Simulation summary

## Nb3O [R-3c]
r2SCAN meta-GGA results
cell volume V (hexagonal axes): 357.1 Å³
number of formula units Z: 6

## CoCuAl3 [P3m1]
EAM (force field) results
cell volume V: 78.70 Å³
number of atoms in the cell: 5

## Ca4OS3 [Pmn21]
PET-MAD-S 1.6 (machine-learned potential) results
cell volume V: 403.9 Å³
number of formula units Z: 2

## SrGe2I6 [C2/m]
rev-vdW-DF2 results
cell volume V: 704.1 Å³
number of formula units Z: 2

## CuBSeS [Cc]
r2SCAN meta-GGA results
cell volume V (Z = 4): 246.7 Å³

## C15 YFe2
vdW-DF-cx results
cell volume V: 365.5 Å³
number of atoms in the cell: 24
volume per atom: 15.23 Å³

## Ni3In2Sn [P6/mmm]
r2SCAN meta-GGA results
cell volume V: 101.8 Å³
number of formula units Z: 1

## Cs2PbSnI6 [P4/mmm]
PET-OMat-S (machine-learned potential) results
cell volume V: 511.1 Å³
number of atoms in the cell: 10

## Na2Al2(PO4)2(SO4) [Cc]
r2SCAN+rVV10 results
cell volume V (76 atoms): 854.2 Å³
volume per atom: 11.24 Å³

## LiAuAsCl [Pmmn]
GGA-PBEsol results
cell volume V: 157.1 Å³
number of formula units Z: 2
volume per atom: 19.64 Å³

## AgIrRh4Ni2Al8 [Imm2]
GGA-PBEsol results
cell volume V (32 atoms): 425.9 Å³

## Sr4Te3 [R-3m]
HSE06 hybrid DFT results
cell volume V (hexagonal axes, 21 atoms): 865.8 Å³
volume per atom: 41.23 Å³

## Au2CoSn [Fm-3m]
DFT-LDA results
cell volume V: 256.9 Å³
number of formula units Z: 4

## Mg2C [Fm-3m]
HISS results
cell volume V: 156.6 Å³
number of formula units Z: 4

## Mo3Mn [Pm-3n]
r2SCAN meta-GGA results
cell volume V (8 atoms): 120.0 Å³
volume per atom: 15.00 Å³

## In6GaAs7 [R3m]
GGA-PBEsol results
cell volume V (hexagonal axes): 1151 Å³
number of formula units Z: 3